crystal  space group  method  result
chalcostibite copper antimony disulphide  Pnma  PET-OMAD-S (machine-learned potential)  cell volume V 320.4 Å³; number of formula units Z 4
half-Heusler VCoSn  F-43m  PET-OMat-S (machine-learned potential)  cell volume V 195.5 Å³; number of atoms in the cell 12
zinc-blende GaP  F-43m  r²SCAN  unit cell volume (Z = 4) 164.5 Å³
monoclinic Sc₂Cu₂S₃Se  C2  GGA-PBEsol  unit cell volume 337.4 Å³; number of atoms in the cell 16; volume per atom 21.09 Å³
trigonal ScGeS₃  P3̄1m  r2SCAN+rVV10  conventional cell volume 219.9 Å³; number of atoms in the cell 10; volume per atom 21.99 Å³
orthorhombic AlLa₃C₃  Pmma  r2SCAN+rVV10  volume of the unit cell (Z = 2) 304.1 Å³; volume per atom 21.72 Å³
monoclinic WZrO₄  Pc  GGA-PBEsol  unit-cell volume (12 atoms) 130.7 Å³
hexagonal W₂TaHf₃N₆  P6̄  SevenNet-0 (machine-learned potential)  unit cell volume (12 atoms) 140.2 Å³
orthorhombic sodium metagermanate (Na₂GeO₃)  Cmc2₁  GGA-PBE  unit cell volume (24 atoms) 346.6 Å³
rucklidgeite (Bi₂PbTe₄)  R3̄m  optB86b-vdW  unit cell volume (hexagonal axes, 21 atoms) 720.9 Å³; volume per atom 34.33 Å³
monoclinic zirconium disilicide (ZrSi₂)  P2₁/m  MACE-MPA-0 (machine-learned potential)  cell volume V 100.2 Å³; number of atoms in the cell 6
B1 silver monofluoride  -  r²SCAN  cell volume (8 atoms) 119.2 Å³; volume per atom 14.90 Å³
wurtzite cadmium(II) telluride  P6₃mc  GGA-PBEsol  unit cell volume 135.6 Å³; number of formula units Z 2; volume per atom 33.91 Å³
monoclinic Cu₄Ni₃  C2/m  GGA-PBEsol  cell volume V 153.0 Å³; number of formula units Z 2
rhombohedral ScTlSe₂  R3̄m  PET-OMAD-S (machine-learned potential)  unit cell volume (hexagonal axes, 12 atoms) 299.4 Å³
V3IrRh  Cmmm  r²SCAN  conventional cell volume (Z = 4) 272.0 Å³